At the DFT-r2SCAN level, LiIn11(PF6)12 [P-3m1, trigonal] shows a magnetic moment of 0.00 μB/formula unit.

At the r²SCAN+rVV10 level, Rb3HgF5 [C2/c, monoclinic] shows a net magnetic moment of 0.00 μB per formula unit.

According to r²SCAN+D4, Ag2S [P4/nmm, tetragonal] has a magnetic moment per formula unit of 0.00 μB.

At the DFT (LDA) level, HfZrIr2Co2In2 [P-4m2, tetragonal] (remark: another spin order may be lower) shows a total magnetic moment of 1.73 μB/formula unit.

According to DFT-r2SCAN, Ti3SnN [Cmcm, orthorhombic] has a total magnetic moment of 0.00 μB/formula unit.

At the DFT (LDA) level, Bi2FeScO6 [P4/mmm] (remark: another spin order may be lower) shows a magnetic moment of 1.91 μB per formula unit.

At the rev-vdW-DF2 level, AsF5 [P6_3/mmc, hexagonal] shows a magnetic moment per formula unit of 0.00 μB.

At the r²SCANh level, BaSn3O4 [P-62c, hexagonal] shows a magnetic moment of 0.00 μB per formula unit.

According to DFT-HSE06, ZnSi2As2Te2 [P-421m] has a magnetic moment of 0.00 μB/formula unit.

At the DFT-r2SCAN level, KBa5Ru2H12OF [P4/m, tetragonal] shows a magnetic moment of 0.00 μB per formula unit.

According to r²SCAN+rVV10, BaAu2GeSe4 [I222, orthorhombic] has a net magnetic moment of 0.00 μB/formula unit.

At the DFT-PBE level, CdCu3O4 [P3m1, trigonal] (remark: another spin order may be lower) shows a total magnetic moment of 1.25 μB/formula unit.

At the r²SCAN+U level, V2MoO6 [P2_1/c, monoclinic] shows a magnetic moment of 4.00 μB/formula unit.

At the DFT-r2SCAN level, LaSi [Cmcm, orthorhombic] (remark: the magnetic order is undecided) shows a total spin moment of 0.15 μB/formula unit.

According to DFT (LDA), Fe2PtPdNi4 [Pmm2] (remark: another spin order may be lower) has a total spin moment per formula unit of 9.33 μB.

According to r²SCAN+rVV10, CoSbSe [Pbca, orthorhombic] has a total spin moment of 0.00 μB/formula unit.